{"formula": "LaCoSb2", "sg": "P4/nmm", "xc": "r²SCAN", "calculated band gap [eV]": 0.0}
{"formula": "Ag2ZnSnS4", "sg": "I-4", "case": "Ge substituting for Sn, 1 in 4", "xc": "PBEsol", "substitution energy [eV]": 0.1}